Calculated properties

| Crystal | Space group | System | Method | Remark | Result |
|---|---|---|---|---|---|
| Al₃NiPdPtZr₃ | P6̄2m, #189 | - | MACE-MPA-0 (machine-learned potential) | - | B_0 133 GPa |
| C26H12Br4FeO2S12 | C2/c | +1% biaxial strain in the (001) plane | r2SCAN+D3(BJ) | - | largest H–ligand distance in the first coordination shell 1.083 Å |
| Zr₂HfYN₄ | R3m, #160 | - | r2SCAN | - | Re(ε) at 633 nm -11; imaginary permittivity ε″ at 633 nm 1.9 |
| VTiZrO₆ | Pna2₁, #33 | - | r2SCAN+U | the magnetic order is undecided | maximum local moment m_max 0.78 Bohr magnetons; magnetization 0.12 T; lowest energy among non-FM spin configurations, referenced to FM 1 meV per magnetic atom |
| PaLiCsTe₃ | P2₁/m, #11 | - | HSE06 | - | calculated E_g (direct) 2.17 eV |
| ordered GaAs₀.₈₇₅P₀.₁₂₅ | F4̄3m, #216 | - | r2SCAN | - | zz component of the P electric-field-gradient tensor in its principal axis system 0.00 ×10²¹ V/m² |
| C₁₁H₁₁AgN₂O₃S | P1̄, #2 | - | r2SCAN+rVV10 | - | zz component of the Ag electric-field-gradient tensor in its principal axis system -20.3 ×10²¹ V/m²; EFG asymmetry (Ag) 0.63; zz component of the S electric-field-gradient tensor in its principal axis system 0.69 ×10²¹ V/m²; EFG asymmetry (S) 0.85; absolute value of eQV_zz/h at the sulfur nucleus 1.16 MHz; highest S NQR frequency 0.645 MHz |
| C₁₀H₉F₂N₃O | P1̄, #2 | - | r2SCAN+rVV10 | - | zz component of the O electric-field-gradient tensor in its principal axis system -12.5 ×10²¹ V/m²; EFG asymmetry (O) 0.69; absolute value of eQV_zz/h at the oxygen nucleus 7.72 MHz; highest O NQR frequency 2.15 MHz |